Calculated properties

Th6Mn23-type Yb6Fe23 in Fm-3m; r²SCAN; unsigned on-site spin magnetic moment (Yb, w/ SOC): 0.20 μB; net spin moment with SOC: 58.73 μB per formula unit
rhombohedral VFe2Ni in #166; r²SCAN; magnetization: 0.78 T; Fermi-level spin polarization: -60 %
non-crystalline Si0.66Al0.34OxNy (N/(N+O) = 0.65); r2SCAN+rVV10 (remark: a learned potential made the glass); density: 3.01 g/cc
2H-SnS2 in P-3m1, interstitial Sn, in the growth that favours it most; r2SCAN+rVV10 with HSE06 band edges (remark: further charges may be stable); defect formation energy E^f for a mid-gap Fermi level: 0.39 eV
C16H16Se2 in P21/c; r2SCAN with spin–orbit coupling; spin splitting of the valence band: 0.00 meV; valence-band spin-splitting constant: 0.00 eV Å; conduction-band spin splitting: 0.00 meV; spin-splitting parameter α of the conduction band: 0.00 eV Å
tetragonal Cs4VS4 in #137; r2SCAN+rVV10; density: 3.66 g/cc; energy above the convex hull of competing phases: -3 meV atom⁻¹; atomisation energy per atom: 3.64 eV atom⁻¹
tetragonal Y2ScCSb in #123; r²SCAN; λ at the reflectance dip: 490 nm; R at the reflectance dip: 30 %
tetragonal CuAu2TaTe4 in #86; HSE06; computed Eg: 1.2 eV
Y3Zn3Si in Imm2; r²SCAN; (ρλ)_max (worst transport axis): 47.3 ×10⁻¹⁶ Ω m²; current spin polarisation P: 6 %
tetragonal TaB2 in #141; PBEsol with spin–orbit coupling; Drude plasma frequency in the a direction: 8.8 eV; plasma frequency ωp along c: 8.2 eV
monoclinic Ta5Co in #12; r²SCAN; elastic stiffness constant C46: 6.0 GPa
monoclinic Ca(NH2)2 in #14, electron transport; r2SCAN with spin–orbit coupling; S (900 K, doping 1e+18 cm⁻³): -541 uV/K; S (900 K, doping 1e+19 cm⁻³): -345 uV/K; S (900 K, doping 1e+20 cm⁻³): -162 uV/K
Hg2Mg2Se3Te in P-4m2, -0.8% biaxial strain in the (100) plane; PET-MAD-S 1.6 (machine-learned potential); frequency of the lowest Γ-point optical mode (negative values denote imaginary frequencies): 17.55 cm-1
Ga2GeO5 in P-1; r²SCAN; computed Eg: 3.4 eV
HfRuIrAl in F-43m, -1% uniaxial strain along [111]; vdW-DF2 (remark: without LO-TO splitting); highest Γ-point phonon frequency: 253 cm-1
tetragonal LaSiBi2 in #123; HSE06; computed Eg: 0.0 eV